Computed values

Formula & Space group & Method & Theoretical energy gap [eV] \\
\hline
C$_{10}$H$_{10}$Br$_{2}$Cl$_{4}$CoN$_{2}$ & P-1 & HSE06 & 3.37 \\